Simulation summary

| Formula | Space group | Method | Lowest optical vibration at Γ [cm⁻¹] | Highest vibration at Γ, with the longitudinal shift [cm⁻¹] |
|---|---|---|---|---|
| LiAlGeO4 | R3, #146 | r²SCAN+rVV10 | 89 | 958 |